Computed values

ordered ScAs0.25P0.75 [Cmmm] by r²SCAN → resistivity at 300 K (a) 19 μΩ cm, resistivity at 300 K (b) 17 μΩ cm, resistivity at 300 K (c) 19 μΩ cm
Sc5As4S [Immm] by r²SCAN → resistivity at 300 K (a) 18 μΩ cm, resistivity at 300 K (b) 18 μΩ cm, resistivity at 300 K (c) 18 μΩ cm
Mg2IrAg2 [I4/mmm] by PBEsol + spin-orbit coupling → resistivity at 300 K (a) 7.9 μΩ cm, resistivity at 300 K (c) 8.1 μΩ cm
MgPdAu2 [P4/mmm] by r²SCAN → resistivity at 300 K (a) 3.9 μΩ cm, resistivity at 300 K (c) 9.4 μΩ cm